Calculated properties

PBE+D3(BJ) gives a freestanding sheet of WSSe in No. 8 (2 layers) a cleavage energy of 0.6 J/m2.
DFT-PBE gives bcc Sn in Im-3m a density of states within about 0.2 eV of the Fermi level of 0.599 states/eV per atom, a mean Fermi velocity of 14.30 10⁵ m/s and an energy relative to the diamond structure of 85.97 meV/atom.
r²SCAN+rVV10 gives CsHf₃Pd₅ in No. 38 a formation energy of -0.5 eV/atom.
DFT-r2SCAN predicts that Li₂Cu₃Zn in No. 166 has a volume of 14 Å³/atom.
DFT-PBE predicts that WO3 in Pm-3m (-4.5% uniaxial strain along [001], other dimensions held) (remark: doubtful) has a hole mass (harmonic mean over directions) of 1.745 m_e.
a test of r²SCAN+U's magnetic order (no splitting calculated) gives CrVF₅ in No. 15 a mean altermagnetic splitting in HSE06 of 0.000 eV.
rSCAN gives Rb2VNbO6 in Fm-3m (remark: doubtful) an electron effective mass of 0.42 m_e.
r²SCAN+rVV10 gives PbTaO4 in C2 a magnetic moment of 0.0 μB/atom.
DFT-r2SCAN gives MoVC2 in P-3m1 a resistivity at 300 K of 46 μΩ cm.
a fit to the RPA's screening (on r²SCAN's bands) gives sodium hexafluorophosphate in No. 146 an inverse range of the screening of 1.49 Å⁻¹.
r²SCAN+rVV10 gives NaZnP in No. 216 a magnetic moment of 0.0 μB/atom.
DFT-r2SCAN predicts that TlGa₂ClF₆ in No. 8 has a density of 5.36 g/cm³ and a cohesive energy of 3.97 eV/atom.
r²SCAN+U predicts that Zn2FeO3 in P21 has a density of 5.39 g/cm³ and an energy above competing phases of 28 meV/atom.
DFT-r2SCAN gives YMn4Sn2 in P42/mnm a magnetic moment of 0.0 μB/atom.
DFT-PBE gives bismuth sesquioxide in No. 137 a density of 8.60 g/cm³, an energy above competing phases of 26 meV/atom and a cohesive energy of 4.05 eV/atom. In the lab, Bi2O3 (P21/c) shows a cohesive energy of 1735.6 kJ/mol, or 3.5977 eV per atom (298 K, standard enthalpy of atomisation). In the lab, Bi2O3 (bismite, P21/c) shows a density of 9 g/cm³.
MACE-MPA-0 (machine-learned potential) gives L10 NiCu a formation energy of 0.0 eV/atom.